DFT results

Compound; Symmetry; Functional; d ln M/d ln V; Bulk modulus (K) [GPa]; lab value
Ga3Co7; C2/m, #12; r²SCAN; 0.75; 183; -
Ni3Co; Pmm2, #25; r²SCAN; 0.51; 223; -
Rh4HfSc5; P4/mmm, #123; r²SCAN; 3.99; 124; -
Al2IrNiCo2Mn2; P-4m2, #115; r²SCAN; 0.51; 191; -
Ti2VSe4; Cm; r²SCAN; 0.98; 65.7; -
Mn3O4; Pbcm; r2SCAN+U; 0.17; 158; bulk modulus 166.6 GPa (marokite type, powder, isothermal, high-pressure phase, extrapolated to zero pressure, K' assumed 4, diamond anvil cell XRD)
YbRbS2; R-3m, #166; r2SCAN+rVV10; -0.12; 46.6; -
ordered TiTa0.8Nb0.2; C2/m, #12; r²SCAN; 4.62; 140; -